Within r2SCAN, GaOsMnCr [F$\bar{4}$3m, #216] is found to have a unit cell volume (16 atoms) of 219.0 Å³.
Within r2SCAN, Zr2MnFe3 [R-3m] is found to have a unit cell volume (hexagonal axes, Z = 3) of 272.3 Å³.
AlBiF$_{6}$ [R$\bar{3}$m, #166] was studied in r2SCAN, where its unit cell volume (hexagonal axes) equals 265.9 Å³, its number of atoms in the cell equals 24 and its volume per atom equals 11.08 Å³.
CrCaO$_{3}$ [Pnma, #62] was studied in r2SCAN, where its unit cell volume (20 atoms) equals 208.8 Å³ and its volume per atom equals 10.44 Å³.
Within r2SCAN, HfZnLi$_{2}$O$_{4}$ [I$\bar{4}$m2, #119] is found to have a unit cell volume of 157.6 Å³ and a number of formula units Z of 2.
NbS [P$\bar{6}$m2, #187] was studied in PBEsol, where its unit cell volume (2 atoms) equals 30.29 Å³.
Cr$_{3}$AgF$_{10}$ [P6$_{3}$mc, #186] was studied in PBE+U, where its unit cell volume (28 atoms) equals 440.4 Å³.
Pd3AgAuSn [Pm] was studied in r2SCAN, where its unit cell volume (6 atoms) equals 99.36 Å³ and its volume per atom equals 16.56 Å³.
AlCu$_{3}$Nb$_{2}$ [P6$_{3}$/mmc, #194] was studied in PBEsol, where its unit cell volume (12 atoms) equals 165.7 Å³.
Within PBEsol, Au$_{2}$Si [Cmcm, #63] is found to have a unit cell volume (Z = 4) of 225.0 Å³ and a volume per atom of 18.75 Å³.
Cu$_{6}$Pd [P4/mmm, #123] was studied in SevenNet-l3i5 (machine-learned potential), where its unit cell volume equals 93.92 Å³ and its number of atoms in the cell equals 7.
antifluorite Rb2S [Fm-3m] was studied in PET-OMAD-S (machine-learned potential), where its unit cell volume (Z = 4) equals 451.7 Å³ and its volume per atom equals 37.64 Å³.
Within PBE+U, NiHg$_{3}$O$_{4}$ [P6$_{3}$mc, #186] is found to have a unit cell volume of 264.5 Å³, a number of atoms in the cell of 16 and a volume per atom of 16.53 Å³.
Within r²SCAN+rVV10, Pd$_{5}$Te [C2/m, #12] is found to have a unit cell volume of 384.2 Å³ and a number of formula units Z of 4.
CuAs2O6 [C2/m] was studied in r²SCAN+U, where its unit cell volume (18 atoms) equals 178.2 Å³.
Within PBE+D3(BJ), HfCl$_{4}$ [P2/c, #13] is found to have a unit cell volume of 272.8 Å³ and a number of atoms in the cell of 10.